r2SCAN + spin-orbit coupling predicts that mobile holes (h⁺) in Cu2ZnSiTe2S2 (C2, no. 5) (remark: The undoped crystal's own electrons and holes change the coefficient by 10 μV/K or more up to 10¹⁸ per cm³ at 900 K, and the second set's often at heavier doping and lower temperature too. Those values hang on the gap, and on giving electrons and holes the same relaxation time. r2SCAN usually makes a gap too narrow. HSE06 gives these bands a gap of 1.66 eV) has a Seebeck coefficient at 900 K (doping 1e+18 per cm³) of 663 μV/K, a Seebeck coefficient at 900 K (doping 1e+19 per cm³) of 547 μV/K, a Seebeck coefficient at 900 K (doping 1e+20 per cm³) of 353 μV/K and a Seebeck coefficient at 900 K (doping 1e+21 per cm³) of 176 μV/K.